Task: estimate the DFT-r2SCAN result for Hg2Mo2O7 [P2/c, No. 13].
Answer: energy spacing of the two uppermost valence bands 0.00 eV

Q: What does DFT-r2SCAN give for Ca2P2S6 [P21/c]?
A: The energy spacing of the two uppermost valence bands is 0.00 eV.

Q: What does DFT-r2SCAN give for AgCuS [Fddd, No. 70]?
A: The energy spacing of the two uppermost valence bands is 0.00 eV.

Task: estimate the r2SCAN+rVV10 result for La4Bi2S9 [Pnma].
Answer: energy spacing of the two uppermost valence bands 0.00 eV

Task: estimate the r2SCAN+rVV10 result for RbKIn2I4 [P2/m].
Answer: energy spacing of the two uppermost valence bands 0.14 eV

Q: What does r2SCAN+rVV10 give for Rb3DyHo2S6 [C2/m, No. 12]?
A: The energy spacing of the two uppermost valence bands is 0.00 eV.

Task: estimate the DFT-r2SCAN result for Ag8TiS6 [Pna21].
Answer: energy spacing of the two uppermost valence bands 0.00 eV

Task: estimate the r2SCAN+rVV10 result for C2H6N8O4 [P-1, No. 2].
Answer: energy spacing of the two uppermost valence bands 0.00 eV